r2SCAN+U gives BaV13O18 (P1) a net magnetic moment μ of 0.00 μ_B/atom.
r2SCAN+U gives RbMoF6 (Immm) a Bader partial charge averaged over Rb sites of 0.95 e, a Bader partial charge averaged over Mo sites of 3.01 e and a Bader partial charge averaged over F sites of -0.66 e.
HSE06 gives CaTi₂S₅ (C2) a computed Eg^dir of 1.518 eV and an orientationally averaged effective hole mass (harmonic average) of 1.700 mₑ.
r2SCAN predicts that ZrRhSi (P6̄2m) has a Zr 4d PDOS per atom integrated over occupied states of 3.1, a DOS-weighted average of E − EF over occupied Zr 4d states of -2.70 eV, a Rh 4d PDOS per atom integrated over occupied states of 8.3, a DOS-weighted average of E − EF over occupied Rh 4d states of -3.19 eV, a Si 3p PDOS per atom integrated over occupied states of 3.0 and a DOS-weighted average of E − EF over occupied Si 3p states of -3.57 eV.
r2SCAN gives TcRu (P-6m2) a product of resistivity and electron mean free path along the least favourable axis of 5.39 ×10⁻¹⁶ Ω m².
r2SCAN+U predicts that Sr2CoPtO6 (P-1) has a g(EF) of 0.42 per eV per atom.
r2SCAN+rVV10 predicts that Pt (111)/Ta-terminated ε-Fe2N-type Ta₂N (101̄1) (remark: this method failed its lab check) has an interfacial work of separation of 5.58 J/m^2, a metal–substrate work of adhesion Wa (not exceeding 2σ_metal) of 4.20 J/m^2 and a contact angle (CA) of 0 degrees.
WC predicts that Ta₂AlC MAX phase has a density of states within about 0.2 eV of the Fermi energy of 0.340 states/eV per atom.
r2SCAN+rVV10 predicts that NpCl₄F (I4/m) has an electron eff. mass (ab plane) of 38 mₑ.
r2SCAN gives CdGa3SiP5 (C2221) (temperature: 300) a largest principal value of the r2SCAN BTE lattice thermal conductivity tensor at room temperature of 25.44 W/m·K, an isotopically pure average lattice thermal conductivity at room temperature (r2SCAN, BTE) of 22.95 W/m·K, a four-phonon contribution to the total scattering rate of heat-carrying phonons at room temperature (BTE, r2SCAN) of 8.2 %, a r2SCAN BTE mean free path Λ50 at 50% thermal conductivity accumulation at room temperature of 609.5 nm, a r2SCAN-BTE κl ∥ a at room temperature of 23.59 W/m·K and a κL along b at room temperature (r2SCAN, phonon BTE) of 17.03 W/m·K.
HSE06 gives a F atom occupying an O lattice site (FO) in Bi₁₄O₁₆(SeO₄)₅ (C2) (multiplicity 4, Wyckoff letter c, fractional position 0.23, 0.22, 0.31) an E(+/-) - E_VBM of 1.93 eV and an E_CBM - E(+/-) of 1.93 eV.
r2SCAN gives V2Pd3Au2 (P-1) a g(EF) of 0.71 per eV per atom.
DD-RSH-CAM predicts that a Mg atom occupying a Sc lattice site (MgSc) in ScGa₇N₈ (Cm) (remark: further charges may be stable) has a spectral width of the emission at room temperature (e⁻ capture, initial q = 0) of 0.53 eV.
r2SCAN+rVV10 predicts that TeO₂ (110) (P4₁2₁2) on Sb₂Te₃ (0001) (R3̄m) has an interfacial work of separation of 0.19 J/m^2, a minimum atom–atom distance between film and substrate of 3.22 angstrom and an interface dipole of -0.02 eV.
HSE06, on the structure from r2SCAN+U gives Mn₂TiO₆ (Pnnm) an ε∞ of 7.55.
r2SCAN+U gives Ba₄LuMn₃O₁₂ (R3̄m) a Mn 3d PDOS per atom integrated over occupied states of 4.8, a DOS-weighted average of E − EF over occupied Mn 3d states of -3.54 eV, an O 2p PDOS per atom integrated over occupied states of 5.1 and a DOS-weighted average of E − EF over occupied O 2p states of -2.01 eV.